| Crystal | Space group | Method | Equilibrium volume predicted by a machine-learned interatomic potential [Å³ per atom] | Formation energy from a machine learning potential at its own optimized geometries [eV/atom] | ΔE_MLIP vs. competing phases (all phases MLIP-relaxed) [meV per atom] |
|---|---|---|---|---|---|
| BaNi13 | Fm-3c | the learned potential PET-OMATPES, at its own relaxed structure and not DFT's | 12.74 | 0.029 | 40 |
| triclinic NiBa₂Ge₂P₅ | P-1 | the learned potential PET-OMATPES, at its own relaxed structure and not DFT's | 23.30 | -0.564 | 181 |